DFT results

r²SCAN+rVV10 and r²SCAN predicts that Cd3ZnTe4 in P-43m has a largest longitudinal e of 0.07 C/m², a largest longitudinal d of 1.7 pC/N, a largest shear d of 2.9 pC/N, a size of hydrostatic d of 0.0 pC/N, a largest longitudinal g of 18.2 mV m/N and a largest thickness coupling k2 of 0.1 %. HSE gives Cs3SO4H in P-43m (ε_[111] = +2%, uniaxial) a volume of 24.4 Å³/atom.